Computed values

formula	space group	method	result
BaVF5	C2/c	HSE	max. abs. magnetic moment per V atom (within atomic spheres) 1.51 μ_B
Ac2MnFeO6	Cmmm	HSE	max. abs. magnetic moment per Fe atom (within atomic spheres) 3.94 μ_B; max. abs. magnetic moment per Mn atom (within atomic spheres) 3.27 μ_B